Calculated properties

half-Heusler MgCuBi in F-43m by PET-MAD-S 1.6 (machine-learned potential) → unit cell volume (12 atoms) 257.0 Å³
AlMn₄Hf₃ in R-3m, rhombohedral by PBEsol → cell volume V (hexagonal axes, Z = 3) 351.1 Å³, volume per atom 14.63 Å³
WMoIrB2 in Imm2 by r2SCAN+rVV10 → unit-cell volume (Z = 2) 112.2 Å³, volume per atom 11.22 Å³
SiBr₃ in C2/m, monoclinic by r2SCAN+D3(BJ) → volume of the conventional unit cell (16 atoms) 536.6 Å³
anti-B-sesquioxide-type Mg₃N₂ in C2/m, monoclinic by PET-OMAD-S (machine-learned potential) → volume of the unit cell (Z = 6) 347.6 Å³
GaRh₂CaSi in I4mm, tetragonal by rMS-RPBEl → conventional cell volume (10 atoms) 176.2 Å³, volume per atom 17.62 Å³
AlGaSrS₄ in P4/nbm, tetragonal by PET-OMAD-S (machine-learned potential) → cell volume V 320.5 Å³, number of atoms in the cell 14
K₂H₄Si₃B₂O₁₂ in Fdd2, orthorhombic by r2SCAN+rVV10 → unit cell volume (Z = 8) 2002 Å³, volume per atom 10.88 Å³
Li9VAs4 in Cmm2 by PBE → volume of the unit cell 451.1 Å³, number of formula units Z 2
AlGa₂Ni₃ in P4/mmm, tetragonal by PET-OMat-S (machine-learned potential) → volume of the unit cell (6 atoms) 73.37 Å³, volume per atom 12.23 Å³
PdAuPtSn2 in P3m1 by r2SCAN → volume of the conventional unit cell (5 atoms) 98.05 Å³, volume per atom 19.61 Å³
RuZrHfSi₂ in C2/m, monoclinic by PBEsol → unit cell volume 329.5 Å³, number of formula units Z 4, volume per atom 16.48 Å³
LaGdO2Br2 in P4mm by r2SCAN+rVV10 → cell volume 123.7 Å³, number of formula units Z 1
La4YIn5 in P4/mmm by r2SCAN → unit-cell volume (Z = 1) 300.2 Å³
Zr4SnS7Se3 in P3m1 by PET-OMAD-S+D3(BJ) (machine-learned potential) → unit-cell volume (Z = 1) 319.1 Å³, volume per atom 21.27 Å³
CrTa4NbB6 in P2/m by HSE06 → volume of the unit cell (12 atoms) 137.4 Å³
Zr₂HfSe₃S₃ in P1, triclinic by HSE06+D3 → conventional cell volume (Z = 1) 220.7 Å³, volume per atom 24.52 Å³
CuAl2-type CuIn₂ by PBEsol → unit cell volume (12 atoms) 229.8 Å³
D024 Pt₃Ti in P6₃/mmc, hexagonal by PET-OMat-S (machine-learned potential) → unit-cell volume 245.6 Å³, number of formula units Z 4
SbSe in P-3m1, trigonal by r2SCAN+D4 → conventional cell volume (12 atoms) 339.1 Å³
LiBO₂ in Cmc2₁, orthorhombic by r2SCAN → unit-cell volume 152.6 Å³, number of atoms in the cell 16, volume per atom 9.540 Å³
Pb₂CaBa₃O₈ in Pm, monoclinic by r2SCAN → cell volume 238.6 Å³, number of atoms in the cell 14
NiMn₆Ge₄ in R-3m, rhombohedral by PBE → unit cell volume (hexagonal axes) 444.2 Å³, number of atoms in the cell 33
PdSc₂B₆ in Pbam, orthorhombic by r2SCAN → volume of the unit cell (36 atoms) 351.7 Å³
Ta₂CN in P3m1, trigonal by PBEsol → unit cell volume (4 atoms) 53.23 Å³, volume per atom 13.31 Å³
Ge₃Si₃N₈ in Pm, monoclinic by PET-MAD-S 1.6 (machine-learned potential) → unit cell volume 158.4 Å³, number of formula units Z 1
MgSc₃O in Pm-3m, cubic by r2SCAN → conventional cell volume 89.85 Å³, number of formula units Z 1
NbTaP₂ in P1, triclinic by PBE → unit cell volume 191.8 Å³, number of formula units Z 3
InAl₇Ir₂Ba₂ in P2/m, monoclinic by PBEsol → cell volume (12 atoms) 257.4 Å³
Hf₅ZrC₅N in Cm, monoclinic by PBE → unit-cell volume (Z = 2) 300.0 Å³
RuPt₂Mo₄Nb in P-4m2, tetragonal by HSE06 → unit cell volume (Z = 1) 123.5 Å³
TaVO5 in P2/m by PBEsol → volume of the conventional unit cell (14 atoms) 172.9 Å³, volume per atom 12.35 Å³